formula, space group, method, result
Pt, I4/mmm, r2SCAN meta-GGA, unit cell volume (16 atoms) 260.5 Å³
orthorhombic Ca₃GeS, Pnma, MACE-MPA-0 (machine-learned potential), unit cell volume (Z = 4) 567.2 Å³
trigonal YCuS₂, P3m1, r2SCAN meta-GGA, unit cell volume 80.98 Å³; number of formula units Z 1
tetragonal Rb₂PtBr₂Cl₄, I4/mmm, DFT (PBE), unit cell volume 566.6 Å³; number of formula units Z 2